Simulation summary

crystal; symmetry; system; method; remark; result
AgCuIn2S4; I-42m; Sr on the Ag site (SrAg); DD-RSH-CAM; -; "transition level ε(1+/0) measured from the VBM 1.49 eV; transition level ε(1+/0) measured down from the CBM 0.01 eV"
Y6SeO12; R-3; Mg on the Y site (MgY); DD-RSH-CAM; -; "transition level ε(1+/1-) measured from the VBM 2.21 eV; transition level ε(1+/1-) measured down from the CBM 3.22 eV"
Mg3HgS4; P-43m; Hg-on-Mg antisite (HgMg); DD-RSH-CAM; -; "transition level ε(2+/0) measured from the VBM 0.91 eV; transition level ε(2+/0) measured down from the CBM 2.90 eV"
BaCa(CO3)2; P21/m; Tb on Ca's site; HSE; 4f levels left out; "transition level ε(1+/1-) measured from the VBM 5.09 eV; transition level ε(1+/1-) measured down from the CBM 1.63 eV; transition level ε(1-/2-) measured from the VBM 5.89 eV; transition level ε(1-/2-) measured down from the CBM 0.83 eV; transition level ε(2-/3-) measured from the VBM 6.15 eV; transition level ε(2-/3-) measured down from the CBM 0.58 eV"
BaGe4O9 (barium tetragermanate); P321; Al on the Ge site (AlGe), site 1a at 0 0 0; HSE; -; "transition level ε(0/1-) measured from the VBM 1.10 eV; transition level ε(0/1-) measured down from the CBM 4.10 eV"
Na2Te2O5 (sodium ditellurite); C2/c; F on the O site (FO), site 8f at 0.15 0.5 0.25; HSE; -; "transition level ε(1+/1-) measured from the VBM 2.79 eV; transition level ε(1+/1-) measured down from the CBM 1.29 eV"
SrSiN2; P21/c; N vacancy, site 4e at 0.29 0.09 0.92; DD-RSH-CAM; further charges may be stable; "transition level ε(3+/2+) measured from the VBM 0.82 eV; transition level ε(3+/2+) measured down from the CBM 4.02 eV; transition level ε(2+/1+) measured from the VBM 1.10 eV; transition level ε(2+/1+) measured down from the CBM 3.74 eV; transition level ε(1+/1-) measured from the VBM 3.60 eV; transition level ε(1+/1-) measured down from the CBM 1.24 eV"
hexagonal dilithium peroxide; -; F on the O site (FO); DD-RSH-CAM; further charges may be stable; "transition level ε(0/1-) measured from the VBM 3.47 eV; transition level ε(0/1-) measured down from the CBM 3.86 eV"
CuPt2S4; P2/m; As on the S site (AsS), site 2n at 0.24 0.5 0.78; r²SCAN with HSE06 band edges; -; "transition level ε(0/1-) measured from the VBM 0.03 eV; transition level ε(0/1-) measured down from the CBM 0.87 eV"
Ca5P8; C2/m; Ge on P's site, site 4i at 0.45 0 0.34; r²SCAN with HSE06 band edges; -; "transition level ε(1+/1-) measured from the VBM 0.20 eV; transition level ε(1+/1-) measured down from the CBM 1.68 eV"
Zr3GeO8; I-42m; Al on Ge's site; DD-RSH-CAM; -; "transition level ε(1+/1-) measured from the VBM 1.73 eV; transition level ε(1+/1-) measured down from the CBM 5.02 eV"
4H-germanium; -; monovacancy (VGe), site 4e at 0 0 0.09; r²SCAN with HSE06 band edges; In silicon so small a cell misses the pairing of the vacancy's bonds, so +1 comes out stable, which it isn't, and in r2SCAN the levels were 0.4 eV off; "transition level ε(0/1-) measured from the VBM 0.02 eV; transition level ε(0/1-) measured down from the CBM 0.55 eV; transition level ε(1-/2-) measured from the VBM 0.09 eV; transition level ε(1-/2-) measured down from the CBM 0.48 eV"